compound	symmetry	theory	bulk modulus B0 [GPa]	measured
Mg2Hg2ZnS5	R3m	PET-MAD-S 1.6 (machine-learned potential)	59	-
Zn₂Cu₄TiSc	P4/mmm	DFT-r2SCAN	127	-
Mg3ZnS4	P-43m	DFT-r2SCAN	64	-
Na₃SbS₄	P4̄3m	DFT-PBEsol	24	-
MoCuO₄	P2₁/c	r2SCAN+U	28	MoCuO4 (γ, P-1): bulk modulus 68 GPa (third-order Birch-Murnaghan fit, B' = 3.1, high-pressure powder XRD)
Zr5NbFe4	P4/mmm	DFT-r2SCAN	121	-
MgNiIn	I4mm	SevenNet-l3i5 (machine-learned potential)	73	-
Fe3Co	Pmma	DFT-r2SCAN	197	-
Y2Cr2CSi2	C2/m	DFT-PBEsol	144	-
NbAsP	P4/nmm	DFT-PBEsol	154	-
ZrPd5Si	P4/mmm	DFT-r2SCAN	183	-
CdZn3Te2Se2	Amm2	DFT-PBEsol	53	-